First-principles data

orthorhombic PtFeBO₄ [#62] by r2SCAN meta-GGA => magnetic moment 0.00 μB per formula unit
monoclinic Ho₃ONSe₂ [#12] by r2SCAN+rVV10 (remark: 4f moments left out) => magnetic moment 0.00 μB per formula unit
tetragonal BaUSiO₆ [#84] by r2SCAN meta-GGA => magnetic moment 0.00 μB per formula unit
monoclinic Ba₂SrTeO₆ [#12] by HSE06 hybrid DFT => magnetic moment 0.00 μB per formula unit
orthorhombic Rb₂FeSe₂ (rubidium iron selenide) [#72] by r2SCAN+rVV10 => magnetic moment 0.00 μB per formula unit
rhombohedral intermetallic Y₂ZrNi₂ [#148] by r2SCAN meta-GGA => magnetic moment 0.00 μB per formula unit
Rb2MnF4 [I4/mmm] by r2SCAN+rVV10 (remark: not the ground state) => magnetic moment 5.00 μB per formula unit
orthorhombic intermetallic LaYGa [#62] by r2SCAN meta-GGA => magnetic moment 0.98 μB per formula unit
tetragonal NaPt₂BeAs (sodium platinum beryllium arsenide) [#139] by r2SCAN+rVV10 => magnetic moment 0.00 μB per formula unit
orthorhombic Co₂NiB (cobalt nickel boride) [#62] by r2SCAN meta-GGA => magnetic moment 3.3 μB per formula unit
tetragonal intermetallic NbCr₄Al₈ [#139] by r2SCAN meta-GGA => magnetic moment 0.00 μB per formula unit
ZnRuF7 [P212121] by r2SCAN+rVV10 => magnetic moment 0.00 μB per formula unit